crystal; symmetry; method; result
ZrRuRhAl; P63mc; r²SCAN; conventional cell volume (Z = 2) 131.3 Å³
cubic Rh4Sr3Si4; I-43m; r²SCAN; "conventional cell volume 432.5 Å³; number of formula units Z 2; volume per atom 19.66 Å³"
monoclinic Zn2AgCu3Ge2Se8; C2; PBEsol; "conventional cell volume (32 atoms) 708.8 Å³; volume per atom 22.15 Å³"
orthorhombic germanium(II) telluride; Pnma; r²SCAN; conventional cell volume (8 atoms) 238.8 Å³
CdGa4Sb4Te; R3m; PBEsol; conventional cell volume (hexagonal axes, 30 atoms) 887.3 Å³
rhombohedral Mg2Pb3Se2Te3; R3m; PBEsol; conventional cell volume (hexagonal axes, Z = 3) 848.2 Å³
monoclinic TiLaSrN3; C2/c; r²SCAN; conventional cell volume (48 atoms) 796.8 Å³
trigonal ZnCdMg2Se4; P3m1; PBEsol; "conventional cell volume 205.4 Å³; number of atoms in the cell 8; volume per atom 25.67 Å³"